At the HSE06 level, soddyite (U2SiO8·2H2O) shows a theoretical band gap E_g of 4.07 eV.
At the HSE06 level, Zn2Al3CrO8 (space group R-3m) shows a theoretical E_g^dir of 5.40 eV.
According to HSE06, a F substitutional on O neighboring a Sr substitutional on Hf in HfZrO4 (space group Pc) (alloy in an ordered configuration) has an association energy for F(O)^• + Sr(Hf)′′ → (F(O)-Sr(Hf))′ (> 0 is attractive) of 0.77 eV and an association energy for F(O)′ + Sr(Hf)′′ → (F(O)-Sr(Hf))′′′ (> 0 is attractive) of 0.41 eV.
According to PET-OMat-S (machine-learned potential), a Li substitutional on Mo in Cr3Si-type Mo3Pt (1-in-24 replacement) has a substitution energy E_sub of 0.62 eV.
At the r²SCAN level, CaPdPt2O6 (space group Cmmm) shows a bulk modulus of 202 GPa.
At the r²SCAN level, AlSiP3 (space group Pnma) (at T = 300 K) shows an intragranular κ_lat along the a axis (grain size 100 nm) of 7.0 W/(m·K), a lattice thermal conductivity along the b axis within a single 100 nm grain of 7.2 W/(m·K) and a lattice thermal conductivity κ_L of an individual 100 nm crystallite along the c axis of 5.6 W/(m·K).
According to r²SCAN, CaRuGa4 (space group Pmma) has an average interband contribution to Im(ε) in the 800–2500 nm range of 21.
According to r2SCAN shifted to the HSE06 gap, Ca3Ga3N5 (space group P-1) has a direct absorption onset at α = 1 μm⁻¹ of 3.02 eV, a theoretical excess of the optical onset over the energy gap of 0.10 eV, a direct absorption onset at α = 10 μm⁻¹ of 4.07 eV, an α_dir(589 nm) of 0.00 per μm and a theoretical maximum power conversion efficiency of a 0.5 μm thick solar cell from direct absorption of 4.4 %.
At the r²SCAN level, Sr2Ag3AuSn4 (space group P-4m2) shows a density of states at the Fermi level of 0.38 per eV per atom.
According to r²SCAN, La6PtGa2 (space group P-62m) has a ρλ along the worst axis of 46.8 ×10⁻¹⁶ Ω m².
At the rev-vdW-DF2 level, V2MoSe6 (space group P-6m2) (+1% uniaxial strain along [11-20]) shows an atomic volume of 20.9 A^3/atom.
According to r2SCAN+U shifted to the HSE06 gap, Co6OF11 (space group Amm2) has a refractive index n (λ → ∞) of 1.69, a high-frequency relative permittivity of 2.87, a n at 589 nm of 1.79, a birefringence in the long-wavelength limit of 0.263, a birefringence value (Δn) at λ = 589 nm of 0.410 and a direct absorption onset at α = 1 μm⁻¹ of 2.41 eV.